{"formula": "orthorhombic LiPdSi", "sg": "Cmcm, no. 63", "xc": "PBE", "net magnetic moment [μB per formula unit]": 0.00}